Calculated properties

## ZnAlON [Pca2$_1$, #29], positive charge carriers (holes)
HSE06 + spin-orbit coupling results
Seebeck coefficient at 600 K (doping 1e+18 per cm³): 682 μV/K
Seebeck coefficient at 600 K (doping 1e+19 per cm³): 484 μV/K
Seebeck coefficient at 600 K (doping 1e+20 per cm³): 291 μV/K
Seebeck coefficient at 600 K (doping 1e+21 per cm³): 128 μV/K

## CuCoS$_2$(11$\bar{2}$0) slab [R$\bar{3}$m, #166], t$_{film}$ = 8.3 Å
HSE results
remark: doubtful: it includes the strain energy of another functional's geometry
surface energy: 0.87 J/m2

## Fr$_2$CeAgBr$_6$ [Fm$\bar{3}$m, #225]
r²SCAN+U results
electron effective mass: 15.00 m_e

## ordered Ba$_{0.25}$Sr$_{0.75}$F$_2$ [Pm$\bar{3}$m, #221], Ba vacancy defect (Vac$_{\mathrm{Ba}}$), defect formation energy minimized over growth conditions
r²SCAN with HSE06 band edges results
remark: further charges may be stable
formation energy with Fermi level in mid gap: -0.94 eV